Calculated properties

According to PBEsol+DMFT, ordered V2Te0.5Se0.5 (Imma, #74) has a linear specific heat coefficient γ of 8.397 mJ/(mol K²).
According to PBEsol+DMFT, ZrTiVN3 (P3m1, #156) (-3% biaxial strain in the (11-20) plane) has a linear specific heat coefficient γ of 16.404 mJ/(mol K²).
According to PBEsol+DMFT, Ti6MgS2 (P-62m, #189) has a linear specific heat coefficient γ of 7.974 mJ/(mol K²).
According to PBEsol+DMFT, CaPdP (Amm2, #38) has a linear specific heat coefficient γ of 3.129 mJ/(mol K²).
According to PBEsol+DMFT, Fe2NiAl3 (P4/mmm) has a linear specific heat coefficient γ of 25.452 mJ/(mol K²).
At the PBEsol+DMFT level, NiPt (Amm2) (+0.5% uniaxial strain along [001]) shows a linear specific heat coefficient γ of 22.44 mJ/(mol K²). In experiments on unstrained Pt0.5Ni0.5 (alloy, disordered fcc, Fm-3m), the Sommerfeld coefficient is 12.81 mJ/(mol K²) (polycrystal, disordered, low-temperature specific heat).
At the PBEsol+DMFT level, PdCo6 (C2/m, #12) shows a linear specific heat coefficient γ of 138.74 mJ/(mol K²).
According to PBEsol+DMFT, Mn3FeB3C (Pm, #6) (+2.4% biaxial strain in the (001) plane) has a linear specific heat coefficient γ of 75.800 mJ/(mol K²).
At the PBEsol+DMFT level, WV4Al (F-43m) shows a linear specific heat coefficient γ of 41.100 mJ/(mol K²).
At the PBEsol+DMFT level, TiPt8 (I4/mmm) shows a linear specific heat coefficient γ of 21.672 mJ/(mol K²).
According to PBEsol+DMFT, YNi2Ga (P63/mmc, #194) has a linear specific heat coefficient γ of 5.956 mJ/(mol K²).
According to PBEsol+DMFT, ZrNi2Si2 (I4/mmm) (+1.2% biaxial strain in the (001) plane) has a linear specific heat coefficient γ of 6.280 mJ/(mol K²).
According to PBEsol+DMFT, Rh3Zn2Al (Cmmm, #65) has a linear specific heat coefficient γ of 5.112 mJ/(mol K²).
According to PBEsol+DMFT, TiCuSiP (P4/nmm, #129) (on the lattice of ZrCuSiP) has a linear specific heat coefficient γ of 3.060 mJ/(mol K²).
According to PBEsol+DMFT, CoNi3Cu4 (P-4m2, #115) has a linear specific heat coefficient γ of 77.984 mJ/(mol K²).
At the PBEsol+DMFT level, MoCo3 (R-3m) shows a linear specific heat coefficient γ of 18.500 mJ/(mol K²).